Calculated properties

PET-MAD-S 1.6+D3(BJ) (machine-learned potential) predicts that ScIn₃GaN₅ (space group R3m) has a bulk modulus of 147 GPa.
DFT-r2SCAN gives Hf₄N₃ (space group C2/m) a bulk modulus of 233 GPa.
DFT-r2SCAN predicts that LaIrSbO6 (space group P312) has a bulk modulus of 147 GPa.
DFT-r2SCAN predicts that Fe3Ni4Al (space group I4/mmm) has a bulk modulus of 185 GPa.
DFT-r2SCAN gives Sc2SnN (space group R-3m) a bulk modulus of 116 GPa.
DFT-r2SCAN predicts that AgInP2O7 (space group P21/c) has a bulk modulus of 79 GPa.
r²SCAN+U gives Ni3(AsO4)2 (space group Cmce) a bulk modulus of 151 GPa.
DFT-r2SCAN gives Ti₃Mn₂CuO (space group Imm2) a bulk modulus of 132 GPa.
DFT-r2SCAN predicts that HfTi₂PdNi₃P₄ (space group Pm) (keeping the HfTi₂PdNi₃As₄ lattice) has a bulk modulus of 101 GPa.
PET-MAD-S 1.6+D3(BJ) (machine-learned potential) predicts that Ir₄SeS₃F₄ (space group R3m) has a bulk modulus of 48 GPa.
DFT-r2SCAN gives Mn₅Pd (space group P6̄2m) a bulk modulus of 288 GPa.
DFT-r2SCAN predicts that Ni2Pd4P3 (space group Amm2) has a bulk modulus of 159 GPa.